{"compound": "SrTiSi₃O₉(112̄0) surface", "space_group": "P6̄c2", "system": "outermost layer O, subsurface half a plane of Si₂O₆, Si and 2 O, from the bulk band edges", "method": "HSE06", "surface electron affinity [eV]": 5.59}
{"compound": "barium zinc pyrophosphate(100) surface", "space_group": "P1̄", "system": "outermost layer O, subsurface O and BaZnO, from the bulk band edges", "method": "r2SCAN", "surface electron affinity [eV]": 1.98}
{"compound": "Sr₂Ca(BO₃)₂(201̄) surface", "space_group": "C2/m", "system": "outermost layer O, subsurface B, from the bulk band edges", "method": "r2SCAN", "surface electron affinity [eV]": 1.23}
{"compound": "lanthanum dititanate(100) surface", "space_group": "P2₁", "system": "outermost layer TiO₂, subsurface TiO, from the bulk band edges", "method": "r2SCAN", "surface electron affinity [eV]": 2.87}